compound; space group; theory; result; lab value
tetragonal AgBiOS; #129; HSE06; "ε_∞ 8.87; RI 2.98; n_max − n_min 0.137; sub-gap reflectivity R 0.247; electronic dipole polarizability 12.4 Å³ per formula unit"; -
Ba2Ta6O15(SeO3)2; C2/m; r²SCAN; "ε_∞ 4.23; ionic dielectric constant ε_ion 22.5; RI 2.06; n_max − n_min 0.119; sub-gap reflectivity R 0.120; electronic dipole polarizability 55.7 Å³ per formula unit"; -
trigonal CaBe₂P₂; #164; r²SCAN; "ε_∞ 8.61; ionic dielectric constant ε_ion 5.57; RI 2.93; n_max − n_min 0.090; sub-gap reflectivity R 0.242; electronic dipole polarizability 13.7 Å³ per formula unit"; -
tetragonal SrSnN₂; #122; r²SCAN; "ε_∞ 5.85; ionic dielectric constant ε_ion 9.07; RI 2.42; n_max − n_min 0.059; sub-gap reflectivity R 0.172; electronic dipole polarizability 10.0 Å³ per formula unit"; -
NdBO3; Pnma; HSE06; "ε_∞ 3.40; RI 1.84; n_max − n_min 0.093; sub-gap reflectivity R 0.088; electronic dipole polarizability 6.23 Å³ per formula unit"; refractive index 1.903 (at 589 nm, greatest principal value)
orthorhombic BaSi₂O₅; -; HSE06; "ε_∞ 2.50; RI 1.58; n_max − n_min 0.027; sub-gap reflectivity R 0.051; electronic dipole polarizability 10.1 Å³ per formula unit"; refractive index 1.617 (sanbornite (β, orthorhombic), at 589 nm, single value for biaxial crystal)
triclinic KC₂O₂N₅; #2; r²SCAN; "ε_∞ 2.68; frequency of the lowest Γ-point optical mode 45 cm⁻¹; highest optical phonon frequency for q → 0 including the nonanalytic term 1668 cm⁻¹; average frequency ω_avg of the polar lattice vibrations 96 cm⁻¹"; -
Ag2SiSe3; Cmc21; HSE06; "ε_∞ 6.92; RI 2.63; n_max − n_min 0.131; sub-gap reflectivity R 0.202; electronic dipole polarizability 23.0 Å³ per formula unit"; -
orthorhombic Ba₂ZnHfS₅; #36; r²SCAN and r²SCAN+rVV10; "ε_∞ 5.70; ionic dielectric constant ε_ion 15.0; RI 2.39; n_max − n_min 0.230; sub-gap reflectivity R 0.168; electronic dipole polarizability 32.3 Å³ per formula unit"; -
monoclinic Tb₄N₂Se₃; #12; r²SCAN; "ε_∞ 6.49; ionic dielectric constant ε_ion 8.82; RI 2.55; n_max − n_min 0.120; sub-gap reflectivity R 0.190; electronic dipole polarizability 32.2 Å³ per formula unit"; -
cubic Mg₆MnO₈; #225; HSE06; "ε_∞ 3.33; RI 1.82; n_max − n_min 0.000; sub-gap reflectivity R 0.085; electronic dipole polarizability 15.3 Å³ per formula unit"; -
RbClO4; Pnma; HSE06; "ε_∞ 2.14; RI 1.46; n_max − n_min 0.003; sub-gap reflectivity R 0.035; electronic dipole polarizability 6.58 Å³ per formula unit"; refractive index 1.4701 (at 589 nm)